Al$_{8}$Co$_{2}$Fe$_{2}$Hf in #12, double counting: fixed, bands: r2scan, kelvin: 600
functional: r²SCAN+DMFT at 600 K with a fixed double counting
magnetic ions' share of the states at the poorer edge of the gap by DMFT, taken as 0 if there is no gap or a wide band sets it: 0.00 %
electronic heat capacity coefficient by DMFT: 78 mJ/(mol K²)

NiCoSi$_{4}$ in #123
functional: r²SCAN+DMFT at 600 K with a fixed double counting
magnetic ions' share of the states at the poorer edge of the gap by DMFT, taken as 0 if there is no gap or a wide band sets it: 0.00 %
electronic heat capacity coefficient by DMFT: 2.406 mJ/(mol K²)

CoV in #221
functional: r²SCAN+DMFT at 600 K with a fixed double counting
magnetic ions' share of the states at the poorer edge of the gap by DMFT, taken as 0 if there is no gap or a wide band sets it: 0.00 %
electronic heat capacity coefficient by DMFT: 23.0 mJ/(mol K²)

RhNiNb$_{6}$ in #200
functional: r²SCAN+DMFT at 600 K with a fixed double counting
magnetic ions' share of the states at the poorer edge of the gap by DMFT, taken as 0 if there is no gap or a wide band sets it: 0.00 %
electronic heat capacity coefficient by DMFT: 12.16 mJ/(mol K²)

CuCo$_{2}$Ge$_{2}$ in #51
functional: r²SCAN+DMFT at 600 K with a fixed double counting
magnetic ions' share of the states at the poorer edge of the gap by DMFT, taken as 0 if there is no gap or a wide band sets it: 0.00 %
electronic heat capacity coefficient by DMFT: 10.65 mJ/(mol K²)

FeB$_{3}$ in #11, double counting: fixed, bands: pbesol, kelvin: 600
functional: PBEsol+DMFT at 600 K with a fixed double counting
magnetic ions' share of the states at the poorer edge of the gap by DMFT, taken as 0 if there is no gap or a wide band sets it: 0.00 %
electronic heat capacity coefficient by DMFT: 5.6 mJ/(mol K²)

FeAl3Si2 in Pbcn
functional: PBEsol+DMFT at 600 K with a fixed double counting
magnetic ions' share of the states at the poorer edge of the gap by DMFT, taken as 0 if there is no gap or a wide band sets it: 0.00 %
electronic heat capacity coefficient by DMFT: 4.92 mJ/(mol K²)

CoSi in P21/c
functional: PBEsol+DMFT at 600 K with a fixed double counting
magnetic ions' share of the states at the poorer edge of the gap by DMFT, taken as 0 if there is no gap or a wide band sets it: 0.00 %
electronic heat capacity coefficient by DMFT: 1.6 mJ/(mol K²)
observed: CoSi (B20, P213): Sommerfeld coefficient 1.1 mJ/(mol K²)

C15b Laves phase Ni$_{4}$MgCa
functional: PBEsol+DMFT at 600 K with a fixed double counting
magnetic ions' share of the states at the poorer edge of the gap by DMFT, taken as 0 if there is no gap or a wide band sets it: 0.00 %
electronic heat capacity coefficient by DMFT: 27.42 mJ/(mol K²)

ScCo4Ge6 in R-3m, double counting: fixed, bands: pbesol, kelvin: 600
functional: PBEsol+DMFT at 600 K with a fixed double counting
magnetic ions' share of the states at the poorer edge of the gap by DMFT, taken as 0 if there is no gap or a wide band sets it: 0.00 %
electronic heat capacity coefficient by DMFT: 21.6 mJ/(mol K²)

Ti$_{2}$GeN in #194
functional: r²SCAN+DMFT at 600 K with a fixed double counting
magnetic ions' share of the states at the poorer edge of the gap by DMFT, taken as 0 if there is no gap or a wide band sets it: 0.00 %
electronic heat capacity coefficient by DMFT: 5.28 mJ/(mol K²)

CuCo$_{3}$Dy$_{3}$ in #63
functional: r²SCAN+DMFT at 600 K with a fixed double counting
remark: 4f levels left out
magnetic ions' share of the states at the poorer edge of the gap by DMFT, taken as 0 if there is no gap or a wide band sets it: 0.00 %
electronic heat capacity coefficient by DMFT: 34.79 mJ/(mol K²)

Heusler InTiCu$_{2}$
functional: PBEsol+DMFT at 600 K with a fixed double counting
magnetic ions' share of the states at the poorer edge of the gap by DMFT, taken as 0 if there is no gap or a wide band sets it: 0.00 %
electronic heat capacity coefficient by DMFT: 5.56 mJ/(mol K²)

FeScSi in #189, double counting: fixed, bands: r2scan, kelvin: 600
functional: r²SCAN+DMFT at 600 K with a fixed double counting
magnetic ions' share of the states at the poorer edge of the gap by DMFT, taken as 0 if there is no gap or a wide band sets it: 0.00 %
electronic heat capacity coefficient by DMFT: 20.4 mJ/(mol K²)

Be$_{2}$Co$_{3}$V in #51, double counting: fixed, bands: r2scan, kelvin: 600
functional: r²SCAN+DMFT at 600 K with a fixed double counting
magnetic ions' share of the states at the poorer edge of the gap by DMFT, taken as 0 if there is no gap or a wide band sets it: 0.00 %
electronic heat capacity coefficient by DMFT: 3.6 mJ/(mol K²)

GaMn$_{8}$Ti$_{7}$ in #221, double counting: fixed, bands: r2scan, kelvin: 600
functional: r²SCAN+DMFT at 600 K with a fixed double counting
magnetic ions' share of the states at the poorer edge of the gap by DMFT, taken as 0 if there is no gap or a wide band sets it: 0.00 %
electronic heat capacity coefficient by DMFT: 86 mJ/(mol K²)

Co$_{3}$Zr$_{3}$Ge$_{2}$P in #189, double counting: fixed, bands: pbesol, kelvin: 600
functional: PBEsol+DMFT at 600 K with a fixed double counting
magnetic ions' share of the states at the poorer edge of the gap by DMFT, taken as 0 if there is no gap or a wide band sets it: 0.00 %
electronic heat capacity coefficient by DMFT: 42.3 mJ/(mol K²)

rock-salt titanium carbide (TiC) in #225
functional: PBEsol+DMFT at 600 K with a fixed double counting
magnetic ions' share of the states at the poorer edge of the gap by DMFT, taken as 0 if there is no gap or a wide band sets it: 0.00 %
electronic heat capacity coefficient by DMFT: 0.66 mJ/(mol K²)
observed: Sommerfeld coefficient 0.51 mJ/(mol K²) (B1 (NaCl type))

YTiB4 in P6/mmm
functional: r²SCAN+DMFT at 600 K with a fixed double counting
magnetic ions' share of the states at the poorer edge of the gap by DMFT, taken as 0 if there is no gap or a wide band sets it: 0.00 %
electronic heat capacity coefficient by DMFT: 3.72 mJ/(mol K²)

AlMnB in #63, double counting: fixed, bands: r2scan, kelvin: 600
functional: r²SCAN+DMFT at 600 K with a fixed double counting
magnetic ions' share of the states at the poorer edge of the gap by DMFT, taken as 0 if there is no gap or a wide band sets it: 0.00 %
electronic heat capacity coefficient by DMFT: 15.6 mJ/(mol K²)

TlNi$_{6}$Pr$_{12}$ in #204
functional: PBEsol+DMFT at 600 K with a fixed double counting
remark: 4f levels left out
magnetic ions' share of the states at the poorer edge of the gap by DMFT, taken as 0 if there is no gap or a wide band sets it: 0.00 %
electronic heat capacity coefficient by DMFT: 49.0 mJ/(mol K²)

Fe$_{2}$Hf$_{3}$Si$_{3}$ in #63, double counting: fixed, bands: r2scan, kelvin: 600
functional: r²SCAN+DMFT at 600 K with a fixed double counting
magnetic ions' share of the states at the poorer edge of the gap by DMFT, taken as 0 if there is no gap or a wide band sets it: 0.00 %
electronic heat capacity coefficient by DMFT: 15.68 mJ/(mol K²)

Ti$_{4}$MgN$_{5}$ in #71
functional: r²SCAN+DMFT at 600 K with a fixed double counting
magnetic ions' share of the states at the poorer edge of the gap by DMFT, taken as 0 if there is no gap or a wide band sets it: 0.00 %
electronic heat capacity coefficient by DMFT: 7.9 mJ/(mol K²)

SnTi$_{3}$C$_{2}$ MAX phase in #194
functional: PBEsol+DMFT at 600 K with a fixed double counting
magnetic ions' share of the states at the poorer edge of the gap by DMFT, taken as 0 if there is no gap or a wide band sets it: 0.00 %
electronic heat capacity coefficient by DMFT: 5.58 mJ/(mol K²)